- calcio-olivine (Ca2SiO4), at T = 300 K: r²SCAN frequency at which the normalised accumulated lattice thermal conductivity reaches 50% 83 1/cm, frequency at which the normalised accumulated lattice thermal conductivity reaches 90% 192 1/cm
- KH4C2PO6 in P21: r²SCAN maximum longitudinal piezoelectric modulus e 0.60 C m⁻², longitudinal piezoelectric d constant maximised over direction 13.8 pC/N, maximum shear piezoelectric charge constant 15.5 pC/N, absolute value of the hydrostatic piezoelectric modulus d_h 8.0 pC/N, maximum longitudinal g coefficient 231 mV m/N, highest thickness coupling coefficient k_t² 12.2 %